Computed values

| Crystal | Space group | Case | Method | Remark | Result |
|---|---|---|---|---|---|
| MoNpSr2O6 | No. 14 | - | r2SCAN+U | - | E_f -3.1 eV/atom |
| NaGaH4 | Cmcm | (001) surface, ending in H over NaGaH2, from the bulk band edges | DFT-r2SCAN | - | surface electron affinity 1.5 eV |
| Th2PbK2Te6 | No. 12 | - | r2SCAN+rVV10 | - | atomic volume 40 A^3/atom |
| SrZn2AsN | Cmcm | - | DFT-r2SCAN | - | electric field gradient V_zz at Sr 11.4 ×10²¹ V/m²; (V_xx − V_yy)/V_zz at the Sr site 0.45; unsigned quadrupole coupling constant (QCC) of Sr 84.3 MHz; highest Sr NQR frequency 13.8 MHz; electric field gradient V_zz at Zn -8.05 ×10²¹ V/m²; (V_xx − V_yy)/V_zz at the Zn site 0.02 |
| AlY3C3(2 1 0) surface | No. 51 | terminated by AlY3C3 over AlY3C3 | r2SCAN+rVV10 | - | E_surf 1.2 J/m2 |
| Y2InGe2 | P4/mbm | - | DFT-r2SCAN | - | 4d-projected local density of states at the Fermi level per eV per yttrium atom 0.57; 5s-projected local density of states at the Fermi level per eV per indium atom 0.23; 5p-projected local density of states at the Fermi level per eV per indium atom 0.22; 4s-projected local density of states at the Fermi level per eV per germanium atom 0.061; 4p-projected local density of states at the Fermi level per eV per germanium atom 0.21 |
| cadmium indium selenide | No. 121 | free holes | r2SCAN + spin-orbit coupling | - | (PF/τ)_max (300 K, abs(S) ≥ 100 μV/K) 8.6 ×10¹⁰ W/(m K² s) |
| HoPrRb2O4 | No. 10 | - | DFT-r2SCAN | 4f levels left out | E_above_hull 18 meV/atom; mass per unit volume 6.22 g cm⁻³ |
| SrBa2TeO6(10-11) surface | No. 148 | - | DFT-r2SCAN | - | E_surf 1.1 J/m2 |
| Al2O3 glass | - | substitutional Re impurity at the Al site, mean over sites | DFT-HSE06 | this method failed its lab check; a learned potential made the glass | acceptor level (-1/0) above E_v 4.44 eV; acceptor level (-1/0) below E_c 1.02 eV |
| I41/amd CaCrO4(100) on Fm-3m Cs2PbCl6(111) | - | - | r2SCAN+rVV10 with HSE06 band edges | - | valence-band offset (CaCrO4 minus Cs2PbCl6) 0.127 eV; conduction-band offset (CaCrO4 minus Cs2PbCl6) 1.26 eV |
| Al3Pu | No. 221 | - | rVV10 | - | atomic volume 19 A^3/atom |
| V6Mo5Ir | Immm | - | DFT-r2SCAN | - | particle elongation (Gibbs–Wulff construction) 1.02; particle flatness (Wulff model) 1.01; ⟨γ⟩_Wulff 3.12 J/m2; nanoparticle formation energy (size 5 nm) 0.076 eV/atom; sphericity of the equilibrium crystal shape 0.95 |
| Ag2GeSiTe4 | Fmm2 | electrons | HSE06 + spin-orbit coupling | - | Seebeck coefficient (1e+18 cm⁻³ doping, 300 K) -318 μV/K; Seebeck coefficient (1e+19 cm⁻³ doping, 300 K) -139 μV/K; Seebeck coefficient (1e+20 cm⁻³ doping, 300 K) -43 μV/K |
| YRuB | P-6m2 | - | DFT-r2SCAN | - | electronic DOS at the Fermi energy 0.40 per eV per atom |
| Fe2P2O7 | C2/m | - | r2SCAN+U | - | average on-site plus induced spin moment μ_s per Fe 4 μ_B |
| BaCa2Bi2 | P-3m1 | electrons | r2SCAN + spin-orbit coupling | The undoped crystal's own electrons and holes change the coefficient by 10 μV/K or more up to 10¹⁸ per cm³ at 900 K, and the second set's often at heavier doping and lower temperature too. Those values hang on the gap, and on giving electrons and holes the same relaxation time. r2SCAN usually makes a gap too narrow. HSE06 gives these bands a gap of 1.18 eV | Seebeck coefficient (1e+18 cm⁻³ doping, 900 K) -637 μV/K; Seebeck coefficient (1e+19 cm⁻³ doping, 900 K) -480 μV/K; Seebeck coefficient (1e+20 cm⁻³ doping, 900 K) -285 μV/K; Seebeck coefficient (1e+21 cm⁻³ doping, 900 K) -104 μV/K |
| RhFeCa2O6 | No. 14 | - | r2SCAN+U | - | E_f -2.1 eV/atom |
| RhMgNaH6 | No. 216 | - | DFT-r2SCAN | - | shear modulus 35.4 GPa; Young's modulus 87.2 GPa; Poisson ratio (ν) 0.23; mass per unit volume 3.31 g cm⁻³; hydrostatic bulk modulus 54.2 GPa; Ranganathan–Ostoja-Starzewski anisotropy index 0.01 |
| IrZrYO6 | No. 33 | - | DFT-r2SCAN | - | total magnetic moment per atom 0.0 μB per atom |
| Nb2AcK3O8 | No. 164 | - | DFT-r2SCAN | - | mean atoms-in-molecules (AIM) charge on K 0.87 e; mean atoms-in-molecules (AIM) charge on Ac 2.33 e; mean atoms-in-molecules (AIM) charge on Nb 2.66 e; mean atoms-in-molecules (AIM) charge on O -1.28 e |
| Sc8Ge3Se4S | No. 166 | - | DFT-r2SCAN | - | reflectance at 450 nm 36 %; reflectance at 550 nm 39 %; reflectance at 633 nm 41 %; reflectance at 650 nm 41 % |
| Cs2Al2Sb2O7 | P-3m1 | - | DFT-r2SCAN | - | electron Fröhlich coupling constant 3.09; stabilisation energy of the electron polaron 127 meV; polaron mass for electrons 1.4 m_0; hole Fröhlich coupling constant 11.5; ⟨ħω_LO⟩ 40 meV |
| CdH2SeBr2 | No. 36 | - | r2SCAN+rVV10 | - | m_e* along c 0.31 m_0; m_e* along b 0.35 m_0; electron mass parallel to the a-axis 0.39 m_0 |